According to r2SCAN+rVV10, Cu2P2O7 [P-1] has a conventional cell volume (22 atoms) of 238.3 Å³ and a volume per atom of 10.83 Å³.
According to r2SCAN, Mg₄RhPd₃ [R-3m, rhombohedral] has a conventional cell volume (hexagonal axes, 24 atoms) of 367.9 Å³.
At the r2SCAN level, Ra₃Rh(CN)₃ [P6₃/m, hexagonal] shows a conventional cell volume of 465.8 Å³ and a number of formula units Z of 2.
At the PBE level, Rb₄Fe₂S₅ [P-1, triclinic] shows a conventional cell volume (Z = 1) of 345.7 Å³.
At the SevenNet-l3i5+D3(BJ) (machine-learned potential) level, Cd₃Be₃SSe₅ [P3m1, trigonal] shows a conventional cell volume of 261.0 Å³, a number of formula units Z of 1 and a volume per atom of 21.75 Å³.
At the PBEsol level, ZrVSiGe [Pmm2] shows a conventional cell volume of 63.77 Å³, a number of atoms in the cell of 4 and a volume per atom of 15.94 Å³.
At the HSE06 level, TiCoSi [C2/m, monoclinic] shows a conventional cell volume (Z = 4) of 168.9 Å³.
According to r2SCAN, delafossite silver aluminate [R-3m, rhombohedral] has a conventional cell volume (hexagonal axes, 12 atoms) of 132.1 Å³.